{"compound": "GdDyO3", "space_group": "Ia-3", "system": "substitutionally disordered alloy", "method": "r2SCAN", "mean nearest-neighbor Gd–O bond distance [Å]": 2.32, "mean nearest-neighbor Dy–O bond distance [Å]": 2.29}
{"compound": "ZrTe1.5S1.5", "space_group": "P2_1/m", "system": "substitutionally disordered alloy", "method": "r²SCAN+rVV10", "mean nearest-neighbor Zr–Te bond distance [Å]": 2.95, "mean nearest-neighbor Zr–S bond distance [Å]": 2.78, "average first-neighbour Te–Te interatomic distance [Å]": 2.73, "mean nearest-neighbor Te–S bond distance [Å]": 2.43, "average first-neighbour S–S interatomic distance [Å]": 2.08}
{"compound": "SrxBa1−xO2 (x = 0.629)", "space_group": "I4/mmm", "system": "substitutionally disordered alloy", "method": "r2SCAN", "mean nearest-neighbor Sr–O bond distance [Å]": 2.68, "mean nearest-neighbor Ba–O bond distance [Å]": 2.76}
{"compound": "Mg0.35Zn0.65WO4", "space_group": "P2/c", "system": "random alloy", "method": "r2SCAN", "mean nearest-neighbor Mg–O bond distance [Å]": 2.09, "mean nearest-neighbor Zn–O bond distance [Å]": 2.10}